Computed values

| crystal | symmetry | theory | result |
|---|---|---|---|
| Ba2Sr2PdAu3 | Pmm2 | r²SCAN | unit cell volume 248.1 Å³; number of atoms in the cell 8; volume per atom 31.01 Å³ |
| Ag₂ZnSiS₂Te₂ | Fmm2 | GGA-PBEsol | unit cell volume (32 atoms) 780.1 Å³ |
| Zn₆SnGe | Pmm2 | GGA-PBEsol | unit cell volume 135.2 Å³; number of formula units Z 1; volume per atom 16.90 Å³ |
| Ti2NiCd5 | I4/mmm | HISS | unit cell volume 288.9 Å³; number of formula units Z 2 |